Computed values

r2SCAN predicts that RhReHf2 (Fm-3m) has a magnetic moment per formula unit of 0.00 μB.